crystal; space group; system; theory; remark; result
O8 Sr1 Ti1 V2; C2/m; -; r²SCAN; -; highest polar LO phonon frequency 996 cm-1
ordered inverse spinel magnesium gallate; P4122; Zn substitutional on Ga (Zn_Ga), growth environment most conducive to this defect, lattice site 4c (0.25, 0.25, 0.38); r2SCAN with HSE06 band edges; further charges may be stable; "defect formation energy at the valence band maximum (q = 0) 1.61 eV; defect formation energy at the valence band maximum (q = -1) 3.08 eV"
Bi2 Mo1 O10 Te2; C2/c; -; HSE; -; calculated band gap E_g 3.41 eV
Pb6SeS5; C2/m; -; r2SCAN+rVV10; -; "energy above the convex hull 3 meV atom⁻¹; cohesive energy 3.73 eV per atom; density 7.69 g/cm^3; formation energy with SOC -0.550 eV per atom"
TlCdFBr2; P21/m; sheet, 2 layers; DFT-LDA; -; surface ionisation energy 6.49 eV
Y3Ga3Al2O12 garnet; -; -; r²SCAN; -; "G 101 GPa; modulus of elasticity 256 GPa; Poisson's ratio ν 0.26; density 5.34 g/cm^3; bulk modulus of elasticity 180 GPa; universal elastic anisotropy index 0.02"
B1 Ca2 P2 Ru2; C2/m; -; r²SCAN; -; "average Bader volume per Ca atom 13.5 Å^3; average Bader volume per Ru atom 19.4 Å^3; average Bader volume per B atom 12.8 Å^3; average Bader volume per P atom 22.8 Å^3"
Sb1 Se3 Sr1; P212121; -; HSE; -; calculated band gap E_g 0.91 eV
Al3 B1 Ca4 Cr1 O14 Si1; P1; -; r2SCAN+U shifted to the HSE06 gap; -; "RI (long-wavelength limit) 1.71; ion-clamped dielectric constant 2.93; RI at 589 nm 1.73; long-wavelength refractive-index anisotropy 0.045; birefringence Δn at 589 nm 0.050; ν_d 47"
F1 O3 S1 Tl1; Pnma; -; r²SCAN; -; "stiffness matrix element C11 33.3 GPa; stiffness matrix element C12 22.8 GPa; stiffness matrix element C13 13.1 GPa; stiffness matrix element C22 50.0 GPa; stiffness matrix element C23 16.5 GPa; stiffness matrix element C33 33.6 GPa"
Ho2O2S; P-3m1; -; r²SCAN; -; "B/G 1.80; longitudinal wave velocity 5.36 km/s; shear wave velocity 3.02 km/s; average sound velocity 3.36 km/s; θ_Debye 397 K; κ_ph,min 1.0 W/(m K)"
Cd1 P1 Sb1; C2; p-type conduction; r2SCAN+SOC; The undoped crystal's own electrons and holes change the coefficient by 10 μV/K or more up to 10¹⁸ per cm³ at 600 K and up to 10¹⁹ at 900 K, and the second set's often at heavier doping and lower temperature too. Those values hang on the gap, and on giving electrons and holes the same relaxation time. r2SCAN usually makes a gap too narrow. HSE06 gives these bands a gap of 0.69 eV; "peak relaxation-time-normalized power factor at 300 K 16 ×10¹⁰ W/(m K² s); peak relaxation-time-normalized power factor at 600 K 43 ×10¹⁰ W/(m K² s); peak relaxation-time-normalized power factor at 900 K 67 ×10¹⁰ W/(m K² s)"